First-principles data

Compound & Space group & System & Theory & 50% quantile of the κ$_L$-weighted phonon frequency distribution [cm⁻¹] & 90% quantile of the κ$_L$-weighted phonon frequency distribution [cm⁻¹] \\
\hline
LaY$_7$O$_{12}$ & C2/c, monoclinic & calculated at 600 K & r²SCAN & 53 & 154 \\
MgZrSe$_3$ & P2$_1$/m, monoclinic & calculated at 600 K & r2SCAN+rVV10 & 41 & 115 \\
Zr$_2$RuPdSb$_2$ & I$\bar{4}$2d, tetragonal & calculated at 300 K & r²SCAN & 70 & 139 \\
Cu$_2$AlBS$_4$ & I$\bar{4}$, tetragonal & calculated at 600 K & r²SCAN & 42 & 79 \\
Cu2CdSiSe4 & Pmn21 & at 300 K & r²SCAN & 27 & 53 \\
BaVAs$_2$O$_8$ & P2$_1$/c, monoclinic & calculated at 300 K & r2SCAN+U & 39 & 306 \\
Li2ZnGeSe4 & Pc & at 300 K & r²SCAN & 33 & 69 \\
V$_2$O$_2$(CN$_2$) & P$\bar{3}$m1, trigonal & calculated at 300 K & r²SCAN & 137 & 279 \\